According to r²SCAN+rVV10, orthorhombic RuOI2 in Immm, orthorhombic has an average net Bader charge per Ru atom of 1.15 e, an average net Bader charge per O atom of -0.89 e and an average net Bader charge per I atom of -0.13 e.